Computed values

Formula & Symmetry & Theory & Remark & Result \\
\hline
trigonal Ge$_3$SeTe$_2$ & P$\bar{3}$m1 & GGA-PBEsol & - & unit cell volume 144.9 Å³; number of atoms in the cell 6 \\
GeTe2 & I-42d & r²SCAN+rVV10 & - & unit cell volume 406.1 Å³; number of atoms in the cell 12; volume per atom 33.84 Å³ \\
cubic NaNiF$_3$ & Pm$\bar{3}$m & r²SCAN & - & unit cell volume 60.29 Å³; number of atoms in the cell 5; volume per atom 12.06 Å³ \\
tetragonal Zr$_2$VSi & P4/n & r²SCAN & - & unit cell volume (Z = 20) 1451 Å³; volume per atom 18.14 Å³ \\
trigonal Sr$_2$MgH$_6$ & P$\bar{3}$m1 & mBEEF & - & unit cell volume (Z = 1) 113.6 Å³ \\
Ni2B & I4/mcm & vdW-DF-cx & - & unit cell volume (12 atoms) 103.1 Å³ \\
cubic Ba$_4$Fe & Pm$\bar{3}$m & HISS & - & unit cell volume (5 atoms) 282.4 Å³; volume per atom 56.47 Å³ \\
Sr2SnSe4 & I-42d & r²SCAN+rVV10 & - & unit cell volume (28 atoms) 969.4 Å³; volume per atom 34.62 Å³ \\
triclinic Mg$_3$BeCd$_2$Se$_6$ & P1 & SevenNet-l3i5 (machine-learned potential) & - & unit cell volume 312.1 Å³; number of formula units Z 1; volume per atom 26.01 Å³ \\
SnGeBi4Te8 & Cm & r²SCAN+D3(BJ) & - & unit cell volume 936.9 Å³; number of formula units Z 2; volume per atom 33.46 Å³ \\
LiBa4Ga5Se12 & P-421c & r²SCAN & - & unit cell volume 1235 Å³; number of atoms in the cell 44 \\
trigonal Zr$_2$Pt$_2$Se$_7$Te & P3m1 & r²SCAN+D3(BJ) & - & unit cell volume 287.5 Å³; number of formula units Z 1 \\
stishovite-type BeF$_2$ & - & r²SCAN & - & unit cell volume (6 atoms) 45.47 Å³; volume per atom 7.579 Å³ \\
monoclinic C$_5$FeSe$_5$ & C2/c & r²SCAN+rVV10 & - & unit cell volume 1082 Å³; number of formula units Z 4 \\
GaAlSi2As2 & P63mc & r²SCAN+rVV10 & - & unit cell volume 262.0 Å³; number of atoms in the cell 12; volume per atom 21.83 Å³ \\
Pd12SnSb3 & P4/mmm & r²SCAN & - & unit cell volume (Z = 1) 259.2 Å³; volume per atom 16.20 Å³ \\
ilmenite-type MnSnO3 & R-3 & r²SCAN & - & unit cell volume (hexagonal axes) 360.6 Å³; number of formula units Z 6 \\
tetragonal Al$_3$NAs$_2$ & I$\bar{4}$m2 & GGA-PBE & - & unit cell volume 218.4 Å³; number of atoms in the cell 12 \\
monoclinic Ge$_2$SbTe$_4$ & C2/m & PET-OMat-S (machine-learned potential) & - & unit cell volume (Z = 2) 441.9 Å³; volume per atom 31.57 Å³ \\
Rb2CaCl4 & I4/mmm & r²SCAN+rVV10 & - & unit cell volume (Z = 2) 457.1 Å³ \\
C15 CaAl$_2$ & - & GGA-PBEsol & - & unit cell volume 502.3 Å³; number of formula units Z 8; volume per atom 20.93 Å³ \\
CeCl2F6 & C2, no. 5 & r²SCAN+rVV10 & - & unit cell volume 285.7 Å³; number of atoms in the cell 18; volume per atom 15.87 Å³ \\
AlSiP3 & Pnma & r²SCAN & - & unit cell volume (Z = 4) 355.8 Å³ \\
hexagonal VRh$_7$ & P$\bar{6}$m2 & SevenNet-l3i5 (machine-learned potential) & - & unit cell volume (Z = 1) 111.9 Å³ \\
tetragonal PtNiAl$_2$ & I$\bar{4}$m2 & SevenNet-l3i5 (machine-learned potential) & - & unit cell volume 107.5 Å³; number of formula units Z 2 \\
Pd5AuAl6 & P2/m & r²SCAN & - & unit cell volume (Z = 1) 173.8 Å³ \\
bulk Janus 3R-MoSSe & - & LDA & - & unit cell volume (hexagonal axes) 161.5 Å³; number of formula units Z 3 \\
tetragonal Rb$_2$MgMnF$_6$ & P4/mmm & r²SCAN & not the ground state & unit cell volume (10 atoms) 142.1 Å³ \\
triclinic MnZnO$_2$ & P1 & GGA-PBE & - & unit cell volume 101.3 Å³; number of formula units Z 2 \\
tetragonal BeZnGe$_2$As$_4$ & I$\bar{4}$ & SevenNet-l3i5+D3(BJ) (machine-learned potential) & - & unit cell volume 336.8 Å³; number of atoms in the cell 16 \\
BaCuSeF & P4/nmm & r²SCAN & - & unit cell volume (Z = 2) 163.5 Å³ \\
NbIrSi & Pnma & r²SCAN+rVV10+SOC & - & unit cell volume 176.3 Å³; number of atoms in the cell 12 \\